Simulation summary

We ran r²SCAN with HSE06 band edges on the point defect V_Mg in rock salt MgS and found that its E_ZPL (electron capture, initial charge -1) is 2.79 eV, its reorganization energy for electron capture by the q = -1 defect is 0.59 eV, its average phonon energy for electron capture in charge state -1 is 39 meV, its S (Huang–Rhys, lower bound) for e⁻ capture at q = -1 is 15.3, its classical electron capture barrier for charge state -1 is 2.03 eV and its emission peak energy for radiative electron capture in charge state -1 is 2.20 eV. When the point defect Se_Cd in Cd4TeSe3 (#215) is calculated with r²SCAN+rVV10 with HSE06 band edges (remark: further charges may be stable), the E_ZPL (electron capture, initial charge +1) is 1.08 eV, the reorganization energy for electron capture by the q = +1 defect is 0.50 eV, the average phonon energy for electron capture in charge state +1 is 17 meV, the S (Huang–Rhys, lower bound) for e⁻ capture at q = +1 is 29.4, the classical electron capture barrier for charge state +1 is 0.17 eV and the emission peak energy for radiative electron capture in charge state +1 is 0.58 eV. We ran r²SCAN+rVV10 with HSE06 band edges on N on Se's site in Mg3Se2S (Cc) (site 4a at 0.38 0.25 0.63) and found that its E_ZPL (electron capture, initial charge 0) is 2.93 eV, its reorganization energy for electron capture by the q = 0 defect is 0.65 eV, its average phonon energy for electron capture in charge state 0 is 40 meV, its S (Huang–Rhys, lower bound) for e⁻ capture at q = 0 is 16.2, its classical electron capture barrier for charge state 0 is 2.00 eV and its emission peak energy for radiative electron capture in charge state 0 is 2.28 eV. When the point defect Al_Li in chalcopyrite LiAlTe2 is calculated with r²SCAN+rVV10 with HSE06 band edges, the ZPL energy for hole capture by the +1 charge state is 1.75 eV, the relaxation energy for hole capture in charge state +1 is 0.54 eV, the average vibrational quantum for hole capture by a center of charge +1 is 21 meV, the lower bound on the Huang–Rhys factor S for hole capture in charge state +1 is 25.1, the classical nonradiative hole-trapping barrier (defect charge +1 before capture) is 0.68 eV and the E_em (radiative h⁺ capture, initial charge +1) is 1.21 eV. When the point defect S_N in h-BN is calculated with r²SCAN+rVV10 with HSE06 band edges, the ZPL energy for hole capture by the 0 charge state is 3.88 eV, the relaxation energy for hole capture in charge state 0 is 0.61 eV, the average vibrational quantum for hole capture by a center of charge 0 is 97 meV, the lower bound on the Huang–Rhys factor S for hole capture in charge state 0 is 6.2, the classical nonradiative hole-trapping barrier (defect charge 0 before capture) is 4.43 eV and the E_em (radiative h⁺ capture, initial charge 0) is 3.27 eV. When the point defect V_Cd in Cd2ZnSe2S (#36) is calculated with r²SCAN+rVV10 with HSE06 band edges (remark: further charges may be stable), the E_ZPL (electron capture, initial charge -1) is 1.03 eV, the reorganization energy for electron capture by the q = -1 defect is 0.45 eV, the average phonon energy for electron capture in charge state -1 is 17 meV, the S (Huang–Rhys, lower bound) for e⁻ capture at q = -1 is 27.1, the classical electron capture barrier for charge state -1 is 0.18 eV and the emission peak energy for radiative electron capture in charge state -1 is 0.58 eV. When Li on Cd's site in Na3Cd2AsO6 (C2/m) is calculated with r²SCAN with HSE06 band edges (remark: further charges may be stable), the E_ZPL (electron capture, initial charge 0) is 1.82 eV, the reorganization energy for electron capture by the q = 0 defect is 1.03 eV, the average phonon energy for electron capture in charge state 0 is 55 meV, the S (Huang–Rhys, lower bound) for e⁻ capture at q = 0 is 18.7, the classical electron capture barrier for charge state 0 is 0.15 eV and the emission peak energy for radiative electron capture in charge state 0 is 0.79 eV. We ran hybrid DFT (HSE06) on the point defect Fe_Al in alpha-Al2O3 (#167) and found that its ZPL energy for hole capture by the -1 charge state is 4.14 eV, its relaxation energy for hole capture in charge state -1 is 1.11 eV, its average vibrational quantum for hole capture by a center of charge -1 is 90 meV, its lower bound on the Huang–Rhys factor S for hole capture in charge state -1 is 12.3, its classical nonradiative hole-trapping barrier (defect charge -1 before capture) is 2.08 eV and its E_em (radiative h⁺ capture, initial charge -1) is 3.03 eV. We ran r²SCAN with HSE06 band edges on F on O's site in Sc2W3O12 (Pbcn) (site 8d at 0.17 0.36 0.2) and found that its ZPL energy for hole capture by the 0 charge state is 4.24 eV, its relaxation energy for hole capture in charge state 0 is 1.75 eV, its average vibrational quantum for hole capture by a center of charge 0 is 60 meV, its lower bound on the Huang–Rhys factor S for hole capture in charge state 0 is 29.0, its classical nonradiative hole-trapping barrier (defect charge 0 before capture) is 0.88 eV and its E_em (radiative h⁺ capture, initial charge 0) is 2.49 eV. We ran r²SCAN with HSE06 band edges on F vacancy in CsSbF6 (R-3) and found that its ZPL energy for hole capture by the 0 charge state is 4.36 eV, its relaxation energy for hole capture in charge state 0 is 2.02 eV, its average vibrational quantum for hole capture by a center of charge 0 is 42 meV, its classical nonradiative hole-trapping barrier (defect charge 0 before capture) is 0.68 eV, its E_em (radiative h⁺ capture, initial charge 0) is 2.34 eV and its PL FWHM (300 K, hole capture, initial charge 0) is 0.84 eV. We ran r²SCAN with HSE06 band edges on the point defect V_Ga in FeGa3 (#136) (4c (0, 0.5, 0)) and found that its E_ZPL (electron capture, initial charge +3) is 0.59 eV, its reorganization energy for electron capture by the q = +3 defect is 0.08 eV, its emission peak energy for radiative electron capture in charge state +3 is 0.51 eV and its emission FWHM at 300 K for electron capture in charge state +3 is 0.15 eV. We ran r²SCAN with HSE06 band edges on the point defect Li_Mg in olivine Mg2GeO4 (Wyckoff position 4a (0, 0, 0)) (remark: further charges may be stable) and found that its E_ZPL (electron capture, initial charge 0) is 3.69 eV, its reorganization energy for electron capture by the q = 0 defect is 1.22 eV, its average phonon energy for electron capture in charge state 0 is 64 meV, its S (Huang–Rhys, lower bound) for e⁻ capture at q = 0 is 19.0, its classical electron capture barrier for charge state 0 is 1.25 eV and its emission peak energy for radiative electron capture in charge state 0 is 2.47 eV. We ran r²SCAN with HSE06 band edges on S vacancy in Zn2SeS (R3m) (remark: further charges may be stable) and found that its ZPL energy for hole capture by the +1 charge state is 1.70 eV, its relaxation energy for hole capture in charge state +1 is 1.18 eV, its average vibrational quantum for hole capture by a center of charge +1 is 15 meV, its lower bound on the Huang–Rhys factor S for hole capture in charge state +1 is 80.9 and its classical nonradiative hole-trapping barrier (defect charge +1 before capture) is 0.06 eV. When the point defect V_O in Ba2P2TeO9 (#2) (2i position, fractional coordinates 0.47, 0.7, 0.81) is calculated with r²SCAN with HSE06 band edges (remark: further charges may be stable), the ZPL energy for hole capture by the 0 charge state is 2.59 eV and the classical nonradiative hole-trapping barrier (defect charge 0 before capture) is 0.03 eV. When the point defect V_Ta in α-BiTaO4 is calculated with r²SCAN with HSE06 band edges, the E_ZPL (electron capture, initial charge -2) is 2.80 eV, the reorganization energy for electron capture by the q = -2 defect is 0.90 eV, the average phonon energy for electron capture in charge state -2 is 67 meV, the classical electron capture barrier for charge state -2 is 0.99 eV, the emission peak energy for radiative electron capture in charge state -2 is 1.89 eV and the emission FWHM at 300 K for electron capture in charge state -2 is 0.62 eV. When the point defect Pd_i in cubic Y2O3 (#206) is calculated with hybrid DFT (HSE06) (remark: further charges may be stable), the ZPL energy for hole capture by the 0 charge state is 2.90 eV, the relaxation energy for hole capture in charge state 0 is 1.83 eV, the E_em (radiative h⁺ capture, initial charge 0) is 1.07 eV and the PL FWHM (300 K, hole capture, initial charge 0) is 0.77 eV.